Calculated properties

[PBEsol] cubic perovskite BaNbO3 (Pm-3m): unit cell volume = 69.33 Å³, number of atoms in the cell = 5